Calculated properties

A15 Ta3Sn(110) slab, a half-occupied layer of Sn termination above Ta / r2SCAN meta-GGA / out-of-plane displacement of outer tin atoms (positive away from the slab centre) -0.02 Å
LaLuAl4 [R-3m] / r2SCAN+rVV10, at 300 K with vibrations / V(300 K) from r2SCAN with phonon contributions 20.75 Å³/atom
MgScN [P3m1] / r2SCAN meta-GGA (remark: the magnetic order is undecided) / maximum local magnetic moment 0.05 Bohr magnetons / μ0M 0.00 T / magnitude of the spin polarisation of the Fermi-level density of states 2 %
tetragonal Sr2Pb2SmCu3O8 [P4/mmm] / r2SCAN+U / average Sr Bader charge 1.62 e / average Pb Bader charge 1.17 e / average Sm Bader charge 2.18 e / average Cu Bader charge 0.90 e / average O Bader charge -1.31 e